Calculated properties

crystal & space group & theory & result \\
\hline
Ca2SnO4 (dicalcium stannate) & Cmce, no. 64 & HSE06 & electronic dielectric constant 3.44; RI 1.86; birefringence δ 0.034; sub-bandgap reflectance 0.090; electronic polarizability 10.2 Å³ per formula unit \\
TlBiTe2 (thallium bismuth ditelluride) & R-3m, no. 166 & G₀W₀@HSE06 with spin-orbit coupling & signed inversion gap at the G0W0 level (negative when bands are inverted) -0.09 eV; energy margin of the class assignment at the G0W0 level 0.09 eV; lasting inversion energy E_inv at the G_0W_0 level -0.09 eV \\